At the r2SCAN level, Y6CuAg5 in Immm shows an elastic tensor component C11 of 115 GPa, an elastic tensor component C12 of 55.4 GPa, an elastic tensor component C13 of 46.8 GPa, an elastic tensor component C22 of 106 GPa, an elastic tensor component C23 of 55.9 GPa and an elastic tensor component C33 of 115 GPa.

According to r2SCAN+rVV10, orthorhombic Au1 Fr1 Np1 Se3 in Cmcm has an effective density of states in the valence band at 300 K of 3.7e+19 cm⁻³, a valence-band separation E_v1 − E_v2 within the VBM spin channel of 0.21 eV and an absolute energy difference between the majority- and minority-spin VBMs of 0.04 eV.

At the r2SCAN, quasi-harmonic to first order level, tetragonal Sc3 Te4 in I4/mmm shows an average linear CTE at 300 K (r2SCAN) of 13.3 ×10⁻⁶ K⁻¹, an average linear thermal expansion coefficient from 300 to 1000 K calculated with r2SCAN of 14.0 ×10⁻⁶ K⁻¹, a mode-averaged Grüneisen parameter at 300 K calculated with the r²SCAN functional of 1.534 and a (∂P/∂T)_V at 300 K (r2SCAN) of 2.17 MPa/K.

According to r2SCAN+rVV10, hexagonal Te1 Y1 in P-6m2 has a magnetic moment on the yttrium atom of 0.33 μB.

At the r2SCAN level, monoclinic Ca2 Ge1 Rh1 Sn1 in C2/m shows an average Bader charge of Ca of 1.37 e, an average Bader charge of Rh of -1.26 e, an average Bader charge of Sn of -0.20 e and an average Bader charge of Ge of -1.28 e.

At the PBEsol level, orthorhombic F5 Ga1 Zn1 in Immm (uniaxial strain ε = +1.5% along [100]) shows a volume per atom of 12.9 Å³ per atom.

At the r2SCAN+U+rVV10 level, monoclinic Cl6 Cr1 Pa1 in C2/m shows a shortest Cr–Cl bond length of 2.42 Å and a shortest Pa–Cl bond length of 2.59 Å.

At the r2SCAN level, the sulfur-strontium pair (SO–SrHf) in baddeleyite-type HfO2 (remark: S_O–Sr_Hf(+4) may not be converged) shows a metastable (4+/3+) charge transition level above the VBM of 1.24 eV.

At the r2SCAN level, RhCuZn3 in Cmcm shows an occupation n_4d per Rh atom of 8.9, a centre of gravity of the occupied Rh 4d states with respect to the Fermi energy of -2.43 eV, an occupation n_3d per Cu atom of 9.8, a centre of gravity of the occupied Cu 3d states with respect to the Fermi energy of -3.21 eV, an occupation n_3d per Zn atom of 10 and a centre of gravity of the occupied Zn 3d states with respect to the Fermi energy of -7.62 eV.

According to r2SCAN+D3(BJ), trigonal Bi5 S4 Sb1 Te5 in P3m1 ((0001) biaxial strain, ε = +1%) has a theoretical smallest valence-to-conduction band gap at the same k-point of 0.353 eV.

According to r2SCAN, tetragonal H1 I2 K1 in I4/mcm has a theoretical smallest valence-to-conduction band gap at the same k-point of 4.322 eV.

According to r2SCAN with HSE06 band edges, antisite antimony on the scandium sublattice (SbSc) in cubic Ba2 O6 Sb1 Sc1 in Fm-3m (remark: further charges may be stable) has a (2+/0) charge transition level above the VBM of 2.96 eV and a (2+/0) charge transition level below the CBM of 2.39 eV.

According to r2SCAN, monoclinic Au2 Ga1 Sr2 in C2/c has a bulk modulus B of 48 GPa.

At the r2SCAN+rVV10 with HSE06 band edges level, SrSi6N8(100)/Li2Te(110), lattice match 2 shows a VBO (SrSi6N8 relative to Li2Te) of -2.32 eV and a CBO (SrSi6N8 relative to Li2Te) of -0.796 eV.

According to r2SCAN, monoclinic Nb6 Ta2 Zr1 in C2/m has an elastic tensor component C11 of 206 GPa, an elastic tensor component C12 of 151 GPa, an elastic tensor component C13 of 146 GPa, an elastic tensor component C22 of 207 GPa, an elastic tensor component C23 of 140 GPa and an elastic tensor component C33 of 207 GPa.

According to r2SCAN, SrAuGe3 in I4mm has an elastic tensor component C11 of 102 GPa, an elastic tensor component C12 of 63.6 GPa, an elastic tensor component C13 of 53.7 GPa, an elastic tensor component C33 of 112 GPa, an elastic tensor component C44 of 37.2 GPa and an elastic tensor component C66 of 25.9 GPa.

At the PBEsol+DMFT level, cubic Al1 Nb1 Ti1 W1 in F-43m shows a largest local d moment surviving at long times in the paramagnet of 0.064 μB, a maximum equal-time d-shell moment of 1.750 μB and a ratio of the quasiparticle effective mass to the band mass of 1.097.

According to r2SCAN+rVV10, Ag18Bi5IrSe18 in P1 has a density ρ of 7.79 g cm⁻³, an energy relative to competing phases of 86 meV/atom and an energy of cohesion of 3.15 eV atom⁻¹.

At the r2SCAN+rVV10, harmonic level, rhombohedral Sc5 Si1 Te4 in R-3m (element: Te) shows a frequency of the lowest-lying optic mode at the Brillouin-zone centre (r²SCAN, imaginary taken as negative) of 63 cm^-1, a highest q = 0 phonon frequency from the analytic part of the r2SCAN dynamical matrix of 316 cm^-1, a lowest phonon frequency at cell-doubling wave vectors from r2SCAN (negative values denote imaginary modes) of 31 cm^-1, a largest-magnitude imaginary frequency in the r2SCAN phonon spectrum (shown as negative, 0 if none) of 0 cm^-1, an upper limit of the r2SCAN phonon spectrum of 333 cm^-1 and a r2SCAN phonon frequency averaged over all modes of 165 cm^-1.

At the r2SCAN+rVV10 level, K(110) deposited on rock salt-type TiN(110) shows an interfacial work of separation of 1.02 J m⁻², an effective work of adhesion min(W_sep, 2γ_metal) of 0.265 J m⁻², a Young's contact angle of 0 ° and an interfacial spacing d of 2.45 Å.

At the r2SCAN level, a neutral indium-site vacancy (VIn) in rhombohedral Cu1 In1 Te2 in R3m (periodic cell with 28 atoms) shows a density of states N(E) averaged over approximately E_F ± 0.4 eV of 0.360 states/eV per atom.

According to r2SCAN, monoclinic Al13 V1 in C2/m has an absorption cross section per unit volume of a small sphere in water from 400 to 700 nm of 5.8 μm²/μm³ and an absorption cross section per unit volume of a small sphere in water from 700 to 1350 nm of 1.8 μm²/μm³.

At the r2SCAN level, tetragonal Al1 Rh3 Sc2 in P4/mmm shows a ħω_p (intraband, unscreened) of 3.14 eV, a lowest of the three principal unscreened plasma energies of 1.82 eV, a ħω of the lowest plasmon of 14.33 eV, a negative of the ratio of the real to the imaginary part of the permittivity at 633 nm of 0.13, a solar absorptivity of the opaque material of 44 % and a light transmittance τ_v of a 10 nm layer of 35 %.

According to r2SCAN, monoclinic Ag5 Au2 Ga2 in C2/m has an elastic tensor component C11 of 136 GPa, an elastic tensor component C12 of 103 GPa, an elastic tensor component C13 of 76.6 GPa, an elastic tensor component C22 of 114 GPa, an elastic tensor component C23 of 89.0 GPa and an elastic tensor component C33 of 124 GPa.